Calculated properties

cubic Mg$_{7}$In in Fm$\bar{3}$m, no. 225; DFT-LDA; unit cell volume: 696.0 Å³; number of atoms in the cell: 32; volume per atom: 21.75 Å³
orthorhombic K$_{5}$TaO$_{4}$Cl$_{2}$ in Amm2, no. 38; r2SCAN meta-GGA; unit cell volume: 555.4 Å³; number of atoms in the cell: 24; volume per atom: 23.14 Å³
wurtzite aluminum antimonide in P6$_{3}$mc, no. 186; PET-OMAD-S (machine-learned potential); unit cell volume: 116.5 Å³; number of formula units Z: 2
TiNbC2 in P4/mmm; SevenNet-0 (machine-learned potential); unit cell volume: 43.53 Å³; number of atoms in the cell: 4
monoclinic Zr$_{4}$Fe$_{2}$Pt$_{2}$Sb$_{3}$As in C2, no. 5; HSE06 hybrid DFT; unit cell volume: 463.5 Å³; number of formula units Z: 2
NaLiAl2Se4 in C2221; DFT (PBEsol); unit cell volume: 804.6 Å³; number of atoms in the cell: 32; volume per atom: 25.14 Å³
hexagonal Ga$_{2}$CO in P$\bar{6}$m2, no. 187; DFT-LDA; unit cell volume (4 atoms): 44.92 Å³
monoclinic Sr$_{2}$Ge$_{4}$Te$_{5}$S in C2/m, no. 12; r2SCAN meta-GGA; unit cell volume: 703.3 Å³; number of atoms in the cell: 24
monoclinic Na$_{2}$BrF$_{8}$ in C2/m, no. 12; r2SCAN meta-GGA; unit cell volume: 307.6 Å³; number of formula units Z: 2; volume per atom: 13.98 Å³
KVI3 in P63/mmc; HSE06 hybrid DFT (remark: not the ground state); unit cell volume: 392.4 Å³; number of atoms in the cell: 10; volume per atom: 39.24 Å³
monoclinic Tl(OH)$_{2}$F in C2, no. 5; r2SCAN+rVV10; unit cell volume: 251.3 Å³; number of formula units Z: 4
LiSrSb in Pnma; r2SCAN+rVV10; unit cell volume: 325.7 Å³; number of formula units Z: 4
Nd2PtSi3 in P6222; r2SCAN meta-GGA; unit cell volume (36 atoms): 754.9 Å³
Sn2Si2Ge in R3m; DFT (PBEsol); unit cell volume (hexagonal axes): 782.0 Å³; number of formula units Z: 6; volume per atom: 26.07 Å³
trigonal GaAlSb$_{2}$ in P3m1, no. 156; WC; unit cell volume: 117.5 Å³; number of formula units Z: 1; volume per atom: 29.38 Å³
fluorite titanium dioxide; GFN1-xTB (tight binding); unit cell volume (12 atoms): 108.6 Å³; volume per atom: 9.049 Å³